Computed values

| compound | space group | system | method | remark | result |
|---|---|---|---|---|---|
| BiCdO3 | R3 | at 300 K | r²SCAN | - | lattice thermal conductivity (a) 3.2 W/(m K); lattice thermal conductivity (b) 3.2 W/(m K); lattice thermal conductivity (c) 2.4 W/(m K) |
| Eu6UO12 | R-3 | - | r²SCAN | - | effective density of valence states at 300 K 7e+20 per cm³; distance to the next valence band of its spin 0.00 eV; distance to the valence top of the other spin 1.15 eV |
| tetragonal Cu2HgGeS4(001) on tetragonal SnF4(001) | - | - | r2SCAN+rVV10 with HSE06 band edges | - | valence offset (film less substrate) 5.05 eV; conduction offset (film less substrate) 0.59 eV |
| CrAgTe4 | P2/m | - | PET-OMat-S (machine-learned potential) | not the ground state | bulk modulus 25 GPa |
| Ni3Sn | Fm-3m | - | PBEsol | doubtful: the cell is unstable against strain in DFT | elastic constant C11 175.7 GPa; elastic constant C12 192.7 GPa; elastic constant C44 112.7 GPa |
| InSbSe3 | P21/m | - | r2SCAN+rVV10 | - | bulk modulus 37 GPa |
| Cs4CeO4 | C2/m | - | r2SCAN+rVV10 | - | computed least direct gap 2.54 eV |
| YNiAs2 | P4/nmm | - | r²SCAN | - | band centre from the Fermi level (filled shells, As 4p) -3.70 eV |
| IrCo2AlGa2 | I4mm | - | HSE06 | - | computed band gap 0.00 eV |
| InAl3BSb5 | R3m | - | PET-MAD-S 1.6 (machine-learned potential) | - | lowest optical phonon at the zone centre (negative if imaginary) 29.23 cm⁻¹ |
| AgScS2 | P-3m1 | Sc on the Ag site, at the allowed chemical potentials that minimize its formation energy | r2SCAN with HSE06 band edges | further charges may be stable | formation energy with Fermi level in mid gap 1.11 eV |
| YMgPt2Si2 | P-3m1 | - | r²SCAN | - | nearest neighbours (Pt–Si) 2.43 Å; nearest neighbours (Mg–Pt) 2.81 Å; nearest neighbours (Y–Si) 3.14 Å |